Within r²SCAN, Al3RuHf2 in R-3m is found to have a convex hull distance ΔE_hull of 19 meV per atom, an atomization energy per atom of 5.60 eV per atom, an electronic DOS g(EF) of 0.74 per eV per atom, an unrenormalized Sommerfeld coefficient γ0 of 10.44 mJ/(mol K²), a density of 8.95 g/cm³ and an E_form (SOC) of -0.638 eV per atom.

V4WRu in Cmmm was studied in r²SCAN, where its convex hull distance ΔE_hull equals 9 meV per atom, its atomization energy per atom equals 5.74 eV per atom, its electronic DOS g(EF) equals 0.46 per eV per atom, its unrenormalized Sommerfeld coefficient γ0 equals 6.60 mJ/(mol K²), its density equals 9.95 g/cm³ and its E_form (SOC) equals -0.247 eV per atom.

GaCo3Ge3 in P-1 (double counting: fixed, bands: r2scan, kelvin: 600) was studied in r2SCAN+DMFT at 600 K with a fixed double counting, where its magnetic-ion contribution to the states at the poorer edge of the DMFT gap (0 if there is no gap or a wide band sets it) equals 0.00 % and its electronic heat capacity coefficient by DMFT equals 2.8 mJ/(mol K²).

Cs3HfF8 in I-42m was studied in r²SCAN, where its convex hull distance ΔE_hull equals 56 meV per atom, its atomization energy per atom equals 4.53 eV per atom, its electronic DOS g(EF) equals 0.86 per eV per atom, its unrenormalized Sommerfeld coefficient γ0 equals 24.4 mJ/(mol K²), its density equals 5.03 g/cm³ and its E_form (SOC) equals -3.244 eV per atom.

Within PBEsol+DMFT, SnPd5 in C2/m (keeping the Au5Sn lattice) is found to have an electronic specific heat coefficient of 7.092 mJ/(mol K²).

Within harmonic phonons (r2SCAN+U, with PBEsol+U's Born charges), CuBa2F6 in Cmce is found to have a high-to-low edge ratio of the lowest vibrational band gap in r2SCAN with a Hubbard U correction (1 if no gap exists) of 1.1, a vibrational zero-point energy at the r2SCAN+U level of 39.3 meV per atom, a lattice vibrational entropy at 298 K from r²SCAN+U harmonic phonons of 273.6 J/(mol K) and a phonon heat capacity at 298 K in the harmonic approximation (r2SCAN+U) of 201.6 J/(mol K).

Within r2SCAN, harmonic, Ta3B2 in P4/mbm is found to have an upper bound of the lowest-frequency phonon gap divided by its lower bound (r²SCAN calculation, 1 without a gap) of 2.10, a vibrational zero-point energy at the r²SCAN level of 59.0 meV per atom and a S_vib(298 K, r2SCAN) of 108.5 J/(mol K).

Zn3Rh4Hf in R-3m was studied in r²SCAN, where its convex hull distance ΔE_hull equals 16 meV per atom, its atomization energy per atom equals 4.76 eV per atom, its electronic DOS g(EF) equals 0.40 per eV per atom, its unrenormalized Sommerfeld coefficient γ0 equals 7.52 mJ/(mol K²), its density equals 11.49 g/cm³ and its E_form (SOC) equals -0.693 eV per atom.

Within PBEsol+DMFT, InNiSc2 in P4/mmm is found to have an electronic specific heat coefficient of 5.712 mJ/(mol K²).

CrCuBaSe3 in Cmcm was studied in r²SCAN, where its convex hull distance ΔE_hull equals 37 meV per atom, its atomization energy per atom equals 4.01 eV per atom, its electronic DOS g(EF) equals 0.07 per eV per atom, its unrenormalized Sommerfeld coefficient γ0 equals 1.08 mJ/(mol K²) and its density equals 5.95 g/cm³.

AgNi8La3 in R3m was studied in r²SCAN, where its convex hull distance ΔE_hull equals 40 meV per atom, its atomization energy per atom equals 4.55 eV per atom, its electronic DOS g(EF) equals 0.55 per eV per atom, its unrenormalized Sommerfeld coefficient γ0 equals 15.6 mJ/(mol K²) and its density equals 8.91 g/cm³.

Co2MnHf in P4/mmm was studied in r²SCAN, where its convex hull distance ΔE_hull equals 8 meV per atom, its atomization energy per atom equals 5.09 eV per atom, its electronic DOS g(EF) equals 0.19 per eV per atom, its unrenormalized Sommerfeld coefficient γ0 equals 1.76 mJ/(mol K²), its density equals 10.6 g/cm³ and its E_form (SOC) equals -0.337 eV per atom.

Within r²SCAN, Re2La3O10 in C2/m is found to have a phonon entropy at 50 K of 30 J/(mol K), a phonon entropy at 100 K of 94 J/(mol K), a phonon entropy at 200 K of 220 J/(mol K), a phonon entropy at 298 K of 327 J/(mol K), a phonon entropy at 600 K of 554 J/(mol K) and a phonon entropy at 1000 K of 736 J/(mol K).

Na2TiF6 in P321 was studied in r²SCAN, where its heat capacity Cv at 50 K equals 42.3 J/(mol K), its heat capacity Cv at 100 K equals 98.1 J/(mol K), its heat capacity Cv at 200 K equals 161.1 J/(mol K), its heat capacity Cv at 298 K equals 188.1 J/(mol K), its heat capacity Cv at 600 K equals 214.2 J/(mol K) and its heat capacity Cv at 1000 K equals 220.5 J/(mol K).

GaPtTe4 in C2/m was studied in r2SCAN+rVV10, where its convex hull distance ΔE_hull equals 75 meV per atom, its atomization energy per atom equals 3.50 eV per atom, its electronic DOS g(EF) equals 0.35 per eV per atom, its unrenormalized Sommerfeld coefficient γ0 equals 4.98 mJ/(mol K²), its density equals 8.30 g/cm³ and its E_form (SOC) equals -0.293 eV per atom.

AlZn2CuS4 in I-42m was studied in r²SCAN, where its heat capacity Cv at 50 K equals 44.0 J/(mol K), its heat capacity Cv at 100 K equals 96.0 J/(mol K), its heat capacity Cv at 200 K equals 154.4 J/(mol K), its heat capacity Cv at 298 K equals 176.0 J/(mol K), its heat capacity Cv at 600 K equals 192.8 J/(mol K) and its heat capacity Cv at 1000 K equals 196.8 J/(mol K).